Crystal & Symmetry & Functional & Remark & E$_{mix}$ (ref. MgPb$_4$S$_5$ and MgPb$_4$Se$_5$, both Immm) [meV per atom] \\
\hline
MgPb$_4$Se$_3$S$_2$ & Immm, no. 71 & PBE0 & doubtful: it includes the strain energy of another functional's geometry & 11.27 \\